Calculated properties

orthorhombic GaInMo2O8 in Imm2
functional: LAK
remark: another spin order may be lower
magnetic moment: 2.00 μB/formula unit

2H-silver nickelate in P6_3/mmc
functional: r²SCAN
total magnetic moment: 1.0 μB/formula unit

Ti3Se3S in P63/m
functional: r²SCAN
magnetic moment: 0.00 μB/formula unit

Gd2CoPo2O6(SO4)2 in P-1
functional: r²SCAN+U
total magnetic moment per formula unit: 3.00 Bohr magnetons

triclinic Be2Cl8CsMn in P-1
functional: r²SCAN+U+rVV10
total spin moment: 4.00 μB/formula unit

vacancy-ordered double perovskite Tl2ZrCl6 in Fm-3m
functional: r²SCAN+rVV10
magnetic moment: 0.00 μB per formula unit

monoclinic K3O9Pu2Sr in Cm
functional: r²SCAN
total magnetic moment per formula unit: 1.00 μB

monoclinic CrO7RbV2 in P2/c
functional: r²SCAN
remark: the magnetic order is undecided
total magnetization: 3.00 μB per formula unit

tetragonal CrO2S3Sb2 in I4/mmm
functional: LDA
remark: another spin order may be lower
magnetic moment: 2.81 μB per formula unit

monoclinic CoO3Tl2 in P2_1
functional: r²SCAN+U
net moment per formula unit: 0.00 μB

B2 MnNi in Pm-3m
functional: RPBE
total magnetization: 4.47 μB per formula unit

BaLaNd3Au4 in Pmmn
functional: r²SCAN
remark: 4f moments left out
total magnetic moment: 0.00 μB per formula unit